DFT results

Task: estimate the HSEsol result for AlLa3Li3Mg2Y3 [Imm2, no. 44].
Answer: calculated bandgap 0.00 eV

Q: What does LAK give for gray As (remark: it relaxed far from the starting structure)?
A: The calculated bandgap is 0.66 eV.
When As (amorphous) is measured, the band gap is 1.18 eV (300 K).

Q: What does r²SCAN+rVV10 give for As2PSn4 [I-42m, no. 121]?
A: The 4p orbital population per As atom (occupied states) is 3.5, the arsenic 4p band centre (filled states only, Fermi level at zero) is -3.24 eV, the 3p orbital population per P atom (occupied states) is 3.7 and the phosphorus 3p band centre (filled states only, Fermi level at zero) is -3.32 eV.

Q: What does r²SCAN+rVV10 give for C28H16Cu2FeN12 [P-1]?
A: The cell volume per atom is 11.0 Å³ per atom.